r2SCAN run on rock salt YAs [Fm-3m, No. 225] finished: unit cell volume = 197.5 Å³, number of atoms in the cell = 8
r2SCAN run on Ba2NiLi intermetallic [R3m, No. 160] finished: volume of the unit cell (hexagonal axes, Z = 3) = 448.2 Å³, volume per atom = 37.35 Å³
rVV10 run on Sc2ZnAg intermetallic [Fm-3m, No. 225] finished: unit-cell volume = 315.7 Å³, number of formula units Z = 4
HSE06 run on Pt2Cu2AsPS4 [Cm, No. 8] finished: unit cell volume = 340.0 Å³, number of atoms in the cell = 20
SevenNet-0 (machine-learned potential) run on tin lead oxide (SnPb3O8) [Pm, No. 6] finished: cell volume (12 atoms) = 162.8 Å³
r2SCAN run on niobium nickel silicide (Nb2Ni3Si) [R-3m, No. 166] finished: cell volume (hexagonal axes) = 232.4 Å³, number of formula units Z = 3, volume per atom = 12.91 Å³
r2SCAN run on Ag2Br2F [Pnma, No. 62] finished: conventional cell volume = 447.4 Å³, number of formula units Z = 4
r2SCAN+rVV10 run on Hf2HS [P4/nmm, No. 129] finished: conventional cell volume (8 atoms) = 120.2 Å³
PBE run on rutile VO2 [P42/mnm, No. 136] finished: unit cell volume = 59.85 Å³, number of atoms in the cell = 6, volume per atom = 9.975 Å³
r2SCAN+rVV10 run on Zr4CuNi [I422] finished: cell volume = 221.3 Å³, number of formula units Z = 2, volume per atom = 18.44 Å³
WC run on rubidium silver cobalt chloride (Rb2AgCoCl6) [P-3m1, No. 164] finished: volume of the conventional unit cell (Z = 1) = 265.1 Å³
WC run on ScAgNiSn intermetallic [F-43m, No. 216] finished: unit cell volume (16 atoms) = 269.2 Å³, volume per atom = 16.83 Å³